First-principles data

Task: estimate the r2SCAN with HSE06 band edges result for N on the O site in ZnSb₂O₆ in #136 (defect at 4f (0.31, 0.31, 0), synthesis conditions under which it forms most readily).
Answer: formation energy with Fermi level in mid gap 3.33 eV